## intermetallic La2ScAg3Sn4 (P-4m2, tetragonal)
r2SCAN meta-GGA results
ε2 at 0.5 eV excluding the intraband (Drude) term: 31
ε2 at 0.75 eV excluding the intraband (Drude) term: 25
ε2 at 1 eV excluding the intraband (Drude) term: 24
ε2 at 1.25 eV excluding the intraband (Drude) term: 27
ε2 at 1.5 eV excluding the intraband (Drude) term: 22
ε2 at 2 eV excluding the intraband (Drude) term: 22

## PSb3Ti5 (P63/mcm, hexagonal)
r2SCAN meta-GGA results
elastic tensor component C11: 229 GPa
elastic tensor component C12: 90.0 GPa
elastic tensor component C13: 80.0 GPa
elastic tensor component C33: 160 GPa
elastic tensor component C44: 67.4 GPa

## tetrahydroxydiboron (P21/c, monoclinic)
DFT-LDA results
lattice parameter a: 6.897 Å
lattice parameter b: 7.401 Å
lattice constant c: 6.819 Å
lattice parameter β: 114.80 degrees

## Al4C7Si4 (R-3m, rhombohedral)
a learned potential, on a structure that the potential relaxed and DFT didn't results
equilibrium volume V0 from ML force field relaxation only (no DFT relaxation): 10.78 Å^3/atom
MLFF formation energy E_form of the MLFF-optimised structure without DFT re-optimisation: -0.246 eV atom⁻¹
MLIP energy above competing phases (MLIP-relaxed structure, no DFT relaxation): 76 meV/atom

## intermetallic Ta5VIr2 (P-4m2, tetragonal)
r2SCAN meta-GGA results
remark: metallic, and in good metals electrons carry most of the heat
bulk-to-shear modulus ratio: 1.93
longitudinal acoustic velocity: 5.07 km/s
vt: 2.81 km/s
Debye-averaged speed of sound: 3.13 km/s
Debye temperature: 366 K
κL,min: 0.92 W/mK

## chromium rhodium oxide (CrRhO4) (I41md, tetragonal)
r2SCAN+U results
site-projected magnetic moment of Cr: 1.97 Bohr magnetons
site-projected magnetic moment of Rh: -0.50 Bohr magnetons

## yttrium scandium fluoride (YScF6) (Pmn21, orthorhombic)
r2SCAN+rVV10 results
theoretical density: 4.59 g/cm3
signed distance to the hull of all other phases (positive above): 8 meV/atom
cohesive energy per atom: 6.14 eV atom⁻¹

## CaY5 (Amm2)
r2SCAN meta-GGA results
shear modulus: 24.6 GPa
Young's modulus E: 60.3 GPa
Poisson's coefficient ν: 0.22
theoretical density: 3.89 g/cm3
K: 36.3 GPa
universal anisotropy: 0.06

## STeW (R3m, rhombohedral), ultrathin sheet, N = 4 layers
MGGAC results
remark: doubtful
CBM depth below vacuum: 3.2 eV

## barium gallium aluminum telluride (BaGaAlTe4) (P4/nbm, tetragonal), (210) slab, terminated by BaTe (out of BaGaAlTe2) over Te, GaAlTe (out of BaGaAlTe2) and Te, from the bulk band edges
HSE06 hybrid DFT results
CBM depth below vacuum: 3.0 eV

## C8H13NO5S (Cmc21, orthorhombic)
r2SCAN+rVV10 results
principal component of the electric field gradient at the nitrogen site: -10.6 ×10²¹ V/m²
quadrupole asymmetry parameter for nitrogen: 0.29
magnitude of CQ(N): 5.23 MHz
position of the highest-frequency peak in the nitrogen NQR spectrum: 4.30 MHz
principal component of the electric field gradient at the sulfur site: -18.9 ×10²¹ V/m²
quadrupole asymmetry parameter for sulfur: 0.29

## Sr2ScPaO6 (P21/c)
HSE06 hybrid DFT results
calculated band-gap energy: 5.4 eV

## intermetallic Sc6RuRh5 (Cmmm, orthorhombic)
r2SCAN meta-GGA results
plasma frequency ωp: 4.28 eV
rms electron group velocity at EF: 7.14 ×10⁵ m/s
interconnect figure of merit ρλ: 20.6 ×10⁻¹⁶ Ω m²
ωp,min: 4.19 eV
largest principal plasma frequency: 4.43 eV
electrical resistivity times electron mean free path (ρ·λ) for transport along the best axis: 18.7 ×10⁻¹⁶ Ω m²

## Sn2O(C4O4)·H2O (C2/m, monoclinic)
HSE06 hybrid DFT results
calculated band-gap energy: 3.1 eV

## intermetallic Fe2Co3Pd5 (P4/mmm, tetragonal)
r2SCAN meta-GGA results
calculated band-gap energy: 0.0 eV

## Al2S2Te (I41md, tetragonal)
r2SCAN+rVV10 and r2SCAN results
Raman shift of the strongest line: 268 cm⁻¹
integrated intensity of the strongest Raman line as a percentage of the total: 34
scattering efficiency of the strongest Raman line: 1000 ×10⁻⁹ per cm per sr
Raman scattering efficiency dS/dΩ summed over all modes: 3000 ×10⁻⁹ per cm per sr
average ion-clamped dielectric constant: 5.20